According to PBEsol+DMFT, Zr5MoN6 (space group P-6m2) has an electronic specific heat coefficient of 13.82 mJ/(mol K²).

At the r2SCAN level, the bismuth indium tantalum oxide BiInTaO6 (space group P42nm, no. 102) shows an energy above the convex hull of 99 meV per atom, a cohesive energy per atom of 5.33 eV/atom, a DOS(E_F) of 0.19 per eV per atom, a bare Sommerfeld coefficient of 4.05 mJ/(mol K²), a ρ_calc of 8.37 g cm⁻³ and a formation energy with SOC of -1.975 eV/atom.

According to a learned potential, harmonic, on a structure that the potential relaxed and DFT didn't, SiSeS (space group P21/c) has an upper-to-lower edge frequency ratio of the lowest phonon band gap (machine-learning potential, 1 if no gap) of 1.26, a vibrational zero-point energy calculated with a machine learning force field of 50.0 meV per atom and a vibrational entropy at 298 K by a learned potential of 84.0 J/(mol K).

At the r2SCAN level, intermetallic Mg4Pt2In5 (space group P2/m, no. 10) shows an energy above the convex hull of 63 meV per atom, a cohesive energy per atom of 3.16 eV/atom, a DOS(E_F) of 0.33 per eV per atom, a bare Sommerfeld coefficient of 8.7 mJ/(mol K²), a ρ_calc of 7.63 g cm⁻³ and a formation energy with SOC of -0.399 eV/atom.

At the PBEsol+DMFT level, Ru2Ir (space group P-6m2) shows an electronic specific heat coefficient of 6.501 mJ/(mol K²).

According to r2SCAN+rVV10, Sb3Te2 (space group R-3m, no. 166) has an energy above the convex hull of 36 meV per atom, a cohesive energy per atom of 2.73 eV/atom, a DOS(E_F) of 0.54 per eV per atom, a bare Sommerfeld coefficient of 6.35 mJ/(mol K²), a ρ_calc of 6.60 g cm⁻³ and a formation energy with SOC of -0.047 eV/atom.

At the r2SCAN+rVV10 level, α-Cs2CdI4 shows a heat capacity at 50 K and constant volume of 131.6 J/(mol K), a heat capacity at 100 K and constant volume of 159.6 J/(mol K), a heat capacity at 200 K and constant volume of 170.1 J/(mol K), a heat capacity at 298 K and constant volume of 172.9 J/(mol K), a heat capacity at 600 K and constant volume of 174.3 J/(mol K) and a heat capacity at 1000 K and constant volume of 174.3 J/(mol K).

According to r2SCAN, the strontium platinum aluminum oxide Sr2PtAlO6 (space group P-1, no. 2) has an energy above the convex hull of 6 meV per atom, a cohesive energy per atom of 5.32 eV/atom, a DOS(E_F) of 0.49 per eV per atom, a bare Sommerfeld coefficient of 11.7 mJ/(mol K²), a ρ_calc of 7.11 g cm⁻³ and a formation energy with SOC of -2.355 eV/atom.

According to r2SCAN, AuCrSnSe3 (space group Cmcm) has an energy above the convex hull of 43 meV per atom, a cohesive energy per atom of 3.45 eV/atom, a DOS(E_F) of 0.23 per eV per atom, a bare Sommerfeld coefficient of 3.24 mJ/(mol K²), a ρ_calc of 7.21 g cm⁻³ and a formation energy with SOC of -0.480 eV/atom.

At the PBEsol+DMFT level, intermetallic Ti2NbPt (space group Fm-3m, no. 225) shows an electronic specific heat coefficient of 12.168 mJ/(mol K²).

According to PBEsol+DMFT, intermetallic Ru6Co (space group R-3m, no. 166) (pressure: 1.5 GPa) has an electronic specific heat coefficient of 42.966 mJ/(mol K²).

According to PBEsol+DMFT, intermetallic Pt4Co4Ga (space group I4/mmm, no. 139) has an electronic specific heat coefficient of 156.78 mJ/(mol K²).